First-principles data

When Al on Si's site in Ag2SiO3 in P212121 (in equilibrium with the phases into which the crystal would decompose) is calculated with r²SCAN with HSE06 band edges (remark: further charges may be stable), the defect formation energy ΔH_D,q (q = -1, E_F = E_V) is 1.71 eV.
When Vac_Se in cubic Cd₃BeSe₄ in P-43m, #215 (in the growth that favours it most) is calculated with r²SCAN+rVV10 with HSE06 band edges, the defect formation energy ΔH_D,q (q = +2, E_F = E_V) is -0.51 eV, the defect formation energy ΔH_D,q (q = +1, E_F = E_V) is 0.70 eV, the defect formation energy ΔH_D,q (q = 0, E_F = E_V) is 0.97 eV, the defect formation energy ΔH_D,q (q = -1, E_F = E_V) is 3.67 eV and the defect formation energy ΔH_D,q (q = -2, E_F = E_V) is 6.02 eV.
We ran r²SCAN with HSE06 band edges on F_O in orthorhombic UO₂Cl₂ in Pnma, #62 (site 4c at 0.3 0.25 0.94, in equilibrium with the phases into which the crystal would decompose) (remark: further charges may be stable) and found that its defect formation energy ΔH_D,q (q = +1, E_F = E_V) is -1.21 eV and its defect formation energy ΔH_D,q (q = 0, E_F = E_V) is 0.12 eV.
When F_O in triclinic Cs₃LiTi₇O₁₆ in P1, #1 (site 1a at 0.15 0.44 0.23, in the growth that favours it most) is calculated with r²SCAN with HSE06 band edges (remark: further charges may be stable; Its formation energy is below zero at every Fermi level, so either the crystal takes up this defect in bulk, or a competing phase that would limit it isn't listed), the defect formation energy ΔH_D,q (q = +1, E_F = E_V) is -3.85 eV and the defect formation energy ΔH_D,q (q = 0, E_F = E_V) is -0.17 eV.
We ran r²SCAN+rVV10 with HSE06 band edges on Pbᵢ in rock-salt PbSe (in the growth that favours it most) (remark: further charges may be stable) and found that its defect formation energy ΔH_D,q (q = +2, E_F = E_V) is 1.18 eV, its defect formation energy ΔH_D,q (q = +1, E_F = E_V) is 1.90 eV and its defect formation energy ΔH_D,q (q = 0, E_F = E_V) is 2.62 eV.
When Pd on Cu's site in CuPdSbS3 in P212121 (in the growth that favours it most) is calculated with r²SCAN with HSE06 band edges, the defect formation energy ΔH_D,q (q = 0, E_F = E_V) is 1.04 eV and the defect formation energy ΔH_D,q (q = -1, E_F = E_V) is 1.82 eV.
When Vac_B in rhombohedral K₂Zr(BO₃)₂ in R-3m, #166 (in the growth that favours it most) is calculated with r²SCAN with HSE06 band edges, the defect formation energy ΔH_D,q (q = +2, E_F = E_V) is 1.54 eV, the defect formation energy ΔH_D,q (q = +1, E_F = E_V) is 2.10 eV, the defect formation energy ΔH_D,q (q = 0, E_F = E_V) is 4.17 eV, the defect formation energy ΔH_D,q (q = -1, E_F = E_V) is 5.92 eV, the defect formation energy ΔH_D,q (q = -2, E_F = E_V) is 8.30 eV and the defect formation energy ΔH_D,q (q = -3, E_F = E_V) is 10.93 eV.
We ran r²SCAN with HSE06 band edges on Ti on Si's site in 10H-SiC in P3m1 (site 1c at 2/3 1/3 0.9, in the growth that favours it most) and found that its defect formation energy ΔH_D,q (q = 0, E_F = E_V) is 2.24 eV, its defect formation energy ΔH_D,q (q = -1, E_F = E_V) is 5.39 eV and its defect formation energy ΔH_D,q (q = -2, E_F = E_V) is 8.77 eV.
When Vac_O in NASICON-type SrZr₄(PO₄)₆ (site 18f at 0.0 0.18 0.09, in the growth that favours it most) is calculated with r²SCAN with HSE06 band edges, the defect formation energy ΔH_D,q (q = +2, E_F = E_V) is -4.70 eV, the defect formation energy ΔH_D,q (q = +1, E_F = E_V) is -0.97 eV, the defect formation energy ΔH_D,q (q = 0, E_F = E_V) is 1.67 eV, the defect formation energy ΔH_D,q (q = -1, E_F = E_V) is 7.32 eV and the defect formation energy ΔH_D,q (q = -2, E_F = E_V) is 13.89 eV.
We ran r²SCAN+rVV10 with HSE06 band edges on N vacancy in SrCa2BiN in P4/mmm (in the growth that favours it most) (remark: further charges may be stable) and found that its defect formation energy ΔH_D,q (q = +3, E_F = E_V) is -0.41 eV, its defect formation energy ΔH_D,q (q = +2, E_F = E_V) is -0.94 eV, its defect formation energy ΔH_D,q (q = +1, E_F = E_V) is -0.37 eV and its defect formation energy ΔH_D,q (q = 0, E_F = E_V) is 0.46 eV.
When Se_O in monoclinic HfO₂ (site 4e at 0.43 0.17 0.66, in the growth that favours it most) is calculated with r²SCAN with HSE06 band edges (remark: further charges may be stable), the defect formation energy ΔH_D,q (q = -2, E_F = E_V) is 14.30 eV.
We ran r²SCAN+rVV10 with HSE06 band edges on Vac_Bi in trigonal Bi₄SiTe₇ in P-3m1, #164 (site 2d at 1/3 2/3 0.15, in the growth that favours it most) (remark: further charges may be stable; By its imaginary polar vibration the perfect crystal would distort at 0 K, and these numbers are for the undistorted form) and found that its defect formation energy ΔH_D,q (q = -3, E_F = E_V) is 1.70 eV.
We ran r²SCAN with HSE06 band edges on As_Si in cubic Ru₂HfSi in Fm-3m, #225 (in the growth that favours it most) and found that its defect formation energy ΔH_D,q (q = +1, E_F = E_V) is 0.57 eV and its defect formation energy ΔH_D,q (q = 0, E_F = E_V) is 1.41 eV.
When C_As in rhombohedral CdAl₄As₄Se in R3m, #160 (site 3a at 0 0 0.85, in the growth that favours it most) is calculated with r²SCAN with HSE06 band edges, the defect formation energy ΔH_D,q (q = 0, E_F = E_V) is 2.22 eV and the defect formation energy ΔH_D,q (q = -1, E_F = E_V) is 2.31 eV.
When Vac_Si in pabstite (BaSnSi₃O₉) (in the growth that favours it most) is calculated with r²SCAN with HSE06 band edges, the defect formation energy ΔH_D,q (q = -4, E_F = E_V) is 21.22 eV.
We ran r²SCAN with HSE06 band edges on Li_Be in tetragonal BeCN₂ in I-4m2, #119 (in equilibrium with the phases into which the crystal would decompose) (remark: further charges may be stable) and found that its defect formation energy ΔH_D,q (q = 0, E_F = E_V) is 1.62 eV and its defect formation energy ΔH_D,q (q = -1, E_F = E_V) is 2.62 eV.